According to BEEF-vdW, Sc2PdAg (Fm-3m) has a volume of the unit cell (16 atoms) of 311.9 Å³.

According to r2SCAN, Ta4Si3Ge (Pmmm) has a volume of the unit cell of 126.7 Å³ and a number of formula units Z of 1.

At the r²SCAN+rVV10 level, KRuP (P4/nmm) shows a volume of the unit cell (6 atoms) of 162.5 Å³ and a volume per atom of 27.09 Å³.

At the PBEsol level, LuGaNb2O8 (Cm) shows a volume of the unit cell of 325.8 Å³ and a number of formula units Z of 2.

According to r2SCAN, ThHfO4 (P2/c) has a volume of the unit cell of 163.0 Å³, a number of formula units Z of 2 and a volume per atom of 13.58 Å³.

At the r2SCAN level, Cu4GaAl3 (P4/mmm) shows a volume of the unit cell of 105.4 Å³, a number of formula units Z of 1 and a volume per atom of 13.17 Å³.

At the r2SCAN level, Sr2Gd2O5 (Pbam) shows a volume of the unit cell (36 atoms) of 575.6 Å³.

At the r2SCAN level, Ca2CuN2 (I4/mmm) shows a volume of the unit cell of 154.0 Å³ and a number of formula units Z of 2.